PtCuNi [F-43m]
functional: DFT (PBE)
cell volume V (12 atoms): 179.5 Å³

Co1 Er2 Sn2 [#12]
functional: DFT (PBE)
cell volume V (Z = 4): 456.4 Å³

Cu2 In1 La2 [#127]
functional: DFT (PBEsol)
cell volume V (Z = 2): 232.3 Å³
volume per atom: 23.23 Å³

Ba2 Rh1 [#225]
functional: r²SCAN+rVV10
cell volume V (Z = 4): 412.3 Å³